First-principles data

- Rb2MgZr2Se6 in C2/m: r²SCAN+rVV10 energy above hull 0.0 meV/atom, cohesive energy 4.46 eV/atom, density 4.43 g/cm³